With r²SCAN, we obtain for tin lead oxide (Sn3Pb5O12) [P1, #1] (+1% biaxial strain in the (001) plane, other dimensions held) (remark: doubtful) a static dielectric constant κ of 23.9. With r²SCAN, we obtain for bismuth oxide (Bi2O3) [R-3m, #166] a crystal density of 8.93 g/cm3, an E_compound − E_competing phases of 295 meV atom⁻¹ and a cohesive energy of 3.61 eV/atom. Experiment gives Bi2O3 (P21/c) a cohesive energy of 3.61 eV per atom (heats of formation). Experiment gives Bi2O3 (α (bismite), P21/c) a density of 9.371 g/cm³ (298 K, X-ray density). With r²SCAN, we obtain for calcium plutonium ruthenium nitride (Ca4Pu3RuN8) [R-3m, #166] a local magnetic moment on Pu of 3.48 μ_B and a local magnetic moment on Ru of -0.56 μ_B. Calculations on W substituting for Sn in L12 Ni3Sn [Pm-3m] (1 in 8) with HSE06 (remark: doubtful) yield a substitution energy of 0.66 eV. With r²SCAN, we obtain for SrPd2InGa [P4/nmm] a shear modulus G of 21.6 GPa, a Young modulus of 59.5 GPa, a Poisson's ratio σ of 0.38, a crystal density of 7.51 g/cm3, an inverse volume compressibility of 81.7 GPa and an elastic anisotropy index Aᵁ of 0.41. Calculations on Fe4CoAl [P4/mmm] with r2SCAN + spin-orbit coupling yield a MAE/V of -1.30 MJ/m³, an E_MCA of -0.12 meV per magnetic atom and a net spin magnetization of 1.97 T. Calculations on CrSi3 [C2/m] with r²SCAN yield an atomic volume of 14.4 Å^3/atom. Calculations on Y3Pd2Si4 [C2/m] with r²SCAN yield a shear modulus G of 53.9 GPa, a Young modulus of 139 GPa, a Poisson's ratio σ of 0.29, a crystal density of 5.55 g/cm3, an inverse volume compressibility of 103 GPa and an elastic anisotropy index Aᵁ of 0.33. Calculations on zirconium titanium tin oxide (Zr2TiSnO8) [P2, #3] with r²SCAN yield a high-frequency relative permittivity of 4.93, an ε_ion of 20.6, an index of refraction (n) of 2.22, a birefringence of 0.108, a reflectivity below the band gap of 0.144 and an αe of 19.1 Å³ per formula unit. Calculations on CaZnSi2N4 [I-4, #82] (at 600 K) with r²SCAN yield a frequency ω at which the normalized cumulative κL reaches 50% of 81 cm⁻¹ and a frequency ω at which the normalized cumulative κL reaches 90% of 412 cm⁻¹. With r2SCAN+rVV10, we obtain for GeTe(110) (Fm-3m) covered by Cu2O(110) (Pn-3m), lattice match 2 a shortest nearest-neighbor distance across the interface of 2.04 angstrom. With r2SCAN+U, we obtain for double perovskite Sr2CrNbO6 a ratio of bulk to shear moduli (K/G) of 1.61, a longitudinal acoustic velocity of 7.65 km s⁻¹, a transverse speed of sound of 4.46 km s⁻¹, a mean sound velocity vm of 4.95 km s⁻¹, a Debye temperature θD of 638 K and a minimum lattice contribution to the thermal conductivity of 1.7 W m⁻¹ K⁻¹. Calculations on padmaite (BiPdSe) with r²SCAN yield an electron-phonon coupling strength of 0.40, a percentage of the electron-phonon coupling constant λ from the three lowest branches of 10 %, a critical temperature for superconductivity of 0.21 K, a superconducting critical temperature Tc (anisotropic calculation) of 0.23 K, a critical temperature Tc estimated with McMillan's equation of 0.25 K and an Allen–Dynes Tc of 0.25 K. When BiPdSe (P213) is measured, the superconducting temperature is 1 K. With PBEsol, we obtain for the Ru-Pt-Pd compound Ru2PtPd [P4/mmm, #123] a lowest ω_opt(Γ) (< 0 if imaginary) of 126.6 cm⁻¹. With r²SCAN, we obtain for titanium tantalum carbide (TiTaC) [P3m1, #156] a slope of ln(magnetic moment) vs. ln(volume) of 0.98 and an inverse volume compressibility of 205 GPa. With r²SCAN, we obtain for a Cl_Te-Na_Cd pair in cadmium telluride (CdTe) a lowest energy found at a separation of 5.44 Å relative to the nearest-neighbor pair (charge state 0) of 0.65 eV.